When orthorhombic AgBiPd₂O₆ [Cmmm] is calculated with r2SCAN+rVV10, the calculated band gap is 0.00 eV.